compound  space group  system  method  remark  result
Mg4In2Ga  Cmcm  -  DFT-r2SCAN  -  ΔEf -0.06 eV/atom
La2Ag12Al5  No. 166  -  DFT-r2SCAN  -  optical absorption per unit volume of a small spherical particle in water between 400 and 700 nm 22 μm²/μm³; optical absorption per unit volume of a small spherical particle in water between 700 and 1350 nm 4.4 μm²/μm³
CaBe4CN2  P4/mmm  -  DFT-r2SCAN  -  magnetization M 0.00 μB per atom
V4Mo5  No. 12  -  DFT-r2SCAN  -  46 component of the elastic stiffness tensor in Voigt notation 20.4 GPa
Er2Fe17C3  No. 166  -  DFT-r2SCAN  -  DOS at EF 0.52 per eV per atom
TiNbB4  Immm  -  DFT-r2SCAN  -  shortest B–B distance 1.77 Å; shortest Nb–B distance 2.40 Å; shortest Ti–B distance 2.40 Å
V8GaC4  P-1  neutral C vacancy (site 1 of 2), 26-atom cell, from the pure elements  DFT-PBEsol  -  E_form 2.50 eV
InP0.889As0.111  No. 216  statistically disordered mixed crystal  DFT-HSE06  -  calculated band gap including spin-orbit coupling 1.26 eV; calculated bowing constant of the band gap 0.11 eV
CdSe  Fm-3m  -2% biaxial strain in the (001) plane  DFT-PBEsol  -  average DOS within approximately ±0.2 eV of the Fermi level 0.252 states/eV per atom; average Fermi velocity 4.411 10⁵ m/s; intraband plasma frequency ωp (isotropic average) 2.372 eV; unscreened plasma energy in the basal plane 2.568 eV; bare c-axis plasma frequency ωp,c 1.923 eV; ρ × λ (directional average) 44.94 10⁻¹⁶ Ω m²
Ti5Au6Zn  No. 71  -  DFT-r2SCAN  -  saturation magnetic polarisation Js 0.32 T; spin polarization at the Fermi level 29 %
Sc5CdZn4  No. 123  -  DFT-r2SCAN  -  EFG Vzz (Cd) -2.42 ×10²¹ V/m²; EFG asymmetry (Cd) 0.00
half-Heusler ErPdBi  -  -  LAK  4f levels left out  calculated E_gap 0.00 eV
Y6CoCu5  Immm  -  DFT-r2SCAN  -  ΔEf -0.19 eV/atom
Mg2AgZn3  No. 69  -  DFT-r2SCAN  -  bulk resistivity times mean free path along the axis where the product is largest 12.5 ×10⁻¹⁶ Ω m²
MnPd2Zn  No. 225  -  DFT-PBEsol  -  magnetization M 1.07 μB per atom
Ba2ScAuO4  No. 123  cell parameters taken from Ba2ScAgO4  DFT (LDA)  -  calculated direct gap Eg,dir 1.929 eV
Cd2Zn2Se3Te  No. 6  -  B1WC  -  calculated direct gap Eg,dir 1.618 eV
Sr2Ir4AlGe3  No. 115  -  DFT-r2SCAN  -  optical absorption per unit volume of a small spherical particle in water between 400 and 700 nm 19 μm²/μm³; optical absorption per unit volume of a small spherical particle in water between 700 and 1350 nm 5.8 μm²/μm³
In3Ga  No. 225  -  DFT-r2SCAN  -  lightness in the CIE L*a*b* color space 97; color coordinate a* 0.00; yellowness (b*) 0.00; C* value in CIELAB color space 0.00
RbCdSbS3  No. 11  -  r2SCAN+rVV10  -  EFG Vzz (Sb) -23.9 ×10²¹ V/m²; EFG asymmetry (Sb) 0.05; Sb quadrupolar coupling constant CQ (absolute value) 314 MHz; highest pure quadrupole resonance frequency of antimony 94.1 MHz
CuAuIn2S4  No. 42  -  DFT-r2SCAN  -  electronic part of the relative permittivity (εel) 7.58; ε_ion 4.06; refractive index 2.75; birefringence 0.262; sub-bandgap reflectance 0.218; clamped-ion polarisability 29.9 Å³ per formula unit
ThFe  No. 63  -  DFT-r2SCAN  -  shear modulus μ 23 GPa; elastic modulus (E) 62 GPa
Sb2S2Se  No. 166  (0001)-plane biaxial strain: -2.25%  r2SCAN+rVV10  doubtful  strain energy per atom 9.228 meV per atom
Mg3IrO6  No. 14  -  DFT-r2SCAN  -  maximum atomic magnetic moment μ_max 1.10 Bohr magnetons; saturation magnetic polarisation Js 0.00 T; energy change from FM to the most stable non-FM ordering -74 meV per magnetic atom
Sr5Ag2Zn  No. 140  -  DFT-r2SCAN  -  shear modulus μ 11.3 GPa; elastic modulus (E) 29.1 GPa; transverse contraction ratio 0.29; density ρ 4.15 g/cc; B 23.0 GPa; AU 0.19
amorphous HfO2  -  C on O's site, mean over sites  DFT-HSE06  this method failed its lab check; a learned potential made the glass  effective on-site correlation energy U at charge +1 0.12 eV; effective on-site correlation energy U at charge 0 0.39 eV; effective on-site correlation energy U at charge -1 -0.24 eV
K2GeTe3O12  No. 166  -  r2SCAN + SOC  -  spin-splitting energy ΔE (VB) 0.00 meV; valence-band spin-splitting coefficient α 0.00 eV Å; spin-splitting energy ΔE (CB) 0.00 meV; conduction band spin splitting parameter αc 0.00 eV Å
YLuLa2O6  No. 164  -  MACE-MPA-0 (machine-learned potential)  -  ΔEf -3.42 eV/atom
Pb6SnO8  No. 225  -  SevenNet-0 (machine-learned potential)  -  G_VRH 33.93 GPa; Young's modulus (Voigt–Reuss–Hill average) 89.52 GPa; elastic stiffness constant C11 138.8 GPa; elastic stiffness constant C12 54.34 GPa; elastic stiffness constant C44 29.30 GPa; Poisson's ratio νH in the Hill approximation 0.319
K5BaNb6O18  No. 164  -  DFT-r2SCAN  -  density ρ 5.03 g/cc; E_hull (compound itself excluded from the hull) 0 meV per atom; atomisation energy per atom 6.05 eV/atom; DOS at EF 0.15 per eV per atom
HgTaHS2  No. 187  -  DFT-HSE06  -  calculated E_gap 0.56 eV
Pb5Zr2Ti3O15 (PZT 40/60)  No. 25  Tl-for-Pb substitution (TlPb)  the study of a defect (r2SCAN, against HSE06's band edges, with one trapped carrier's self-interaction removed)  -  acceptor-related emission peak energy 1.96 eV; E_form (mid-gap Fermi level, growth conditions favoring the defect) -0.26 eV